First-principles data

[r2SCAN] Zn2Ag5 [C2/c]: mean Bader basin volume (Ag) = 17.4 Å³, mean Bader basin volume (Zn) = 13.7 Å³
[r2SCAN] AlAu6Ti2 [P42/mnm]: electrons per atom (filled shells, Ti 3d) = 2.9, band centre from the Fermi level (filled shells, Ti 3d) = -2.29 eV, electrons per atom (filled shells, Au 5d) = 9.6, band centre from the Fermi level (filled shells, Au 5d) = -5.29 eV, electrons per atom (filled shells, Al 3p) = 2.7, band centre from the Fermi level (filled shells, Al 3p) = -4.56 eV
[r²SCAN+rVV10 shifted to the HSE06 gap] silicon(II) chloride [C2/c]: onset of direct absorption at 1 per μm = 4.93 eV, calculated onset above band gap = 1.35 eV, onset of direct absorption at 10 per μm = 5.32 eV, direct absorption at 589 nm = 0.00 per μm, efficiency of an ideal solar cell 0.5 μm thick by direct absorption = 0.1 %
[r2SCAN] AgY2Sr [P4mm]: field gradient Vzz (Sr) = -4.70 ×10²¹ V/m², field gradient's asymmetry (Sr) = 0.00, quadrupole coupling size (Sr) = 34.6 MHz, highest NQR line (Sr) = 5.77 MHz, field gradient Vzz (Ag) = -3.93 ×10²¹ V/m², field gradient's asymmetry (Ag) = 0.00